First-principles data

HSE06 gives a chlorine atom occupying a carbon lattice site neighboring a phosphorus atom occupying a silicon lattice site (Cl_C–P_Si) in 4H-SiC [P63mc] (remark: Cl_C–P_Si(+4) may not be converged) an association energy for EF at the VBM (isolated defects minus complex) of -2.02 eV.